First-principles data

We ran r2SCAN on HfTaNb$_{6}$ [Amm2] and found that its spectral width of the indefinite-permittivity range is 0.00 eV and its ⟨ε$_{2}$^inter⟩ (800–2500 nm) is 45. When v$_\text{O}$ in wolframite-type indium vanadate [P2/c] (4g (0.29, 0.4, 0.04)) is calculated with r2SCAN with HSE06 band edges (remark: further charges may be stable), the E(2+/+) - E$_{VBM}$ is 2.42 eV, the E$_{CBM}$ - E(2+/+) is 0.61 eV, the E(+/0) - E$_{VBM}$ is 2.59 eV and the E$_{CBM}$ - E(+/0) is 0.44 eV. We ran r2SCAN with HSE06 band edges on Y$_\text{i}$ in Y$_{2}$MoO$_{3}$(SeO$_{3}$)$_{3}$ [P-1] and found that its E(3+/+) - E$_{VBM}$ is 2.01 eV, its E$_{CBM}$ - E(3+/+) is 2.18 eV, its E(+/0) - E$_{VBM}$ is 3.28 eV and its E$_{CBM}$ - E(+/0) is 0.90 eV. We ran r2SCAN on the Ho(TeO$_{3}$)Cl (010) surface [Pnma] (O termination above HoTeOCl, from the bulk band edges) (remark: 4f levels left out) and found that its conduction band minimum below the vacuum level is 3.20 eV. When Ag$_{4}$TiTe$_{4}$ [I-42m] is calculated with r2SCAN+rVV10 and r2SCAN, the Fröhlich α (electrons) is 0.331, the stabilisation energy of the electron polaron is 5.9 meV, the electron-polaron mass m$_{pol}$ is 1.0 m₀, the α$_{h}$ is 0.301, the h⁺ polaron binding energy is 5.4 meV and the m* (hole polaron) is 0.84 m₀. When Br$_\text{O}$ in NdMoO$_{4}$Br [P-1] (2i, frac. coords. 0.19 0.43 0.7, growth conditions minimizing the defect's E$_{form}$) is calculated with r2SCAN with HSE06 band edges (remark: further charges may be stable), the E$_{form}$ (E$_{F}$ at midgap) is 1.65 eV. When Si on Al's site in monoclinic AlNbO4 [C2/m] is calculated with r2SCAN with HSE06 band edges (remark: further charges may be stable), the zero-phonon line for hole capture in charge state 0 is 4.40 eV, the reorganization energy for hole capture by the q = 0 defect is 0.85 eV, the avg. phonon energy (h⁺ capture at q = 0) is 90 meV, the lower limit on the Huang–Rhys factor for hole capture by a center of charge 0 is 9.4, the classical barrier ΔE$_{b}$ for non-radiative hole capture in the 0 charge state is 3.69 eV and the emission peak energy for radiative hole capture in charge state 0 is 3.55 eV. When C$_{11}$H$_{19}$N$_{4}$O$_{4}$P [P-1] is calculated with r2SCAN+rVV10, the cell volume per atom is 8.5 Å^3/atom.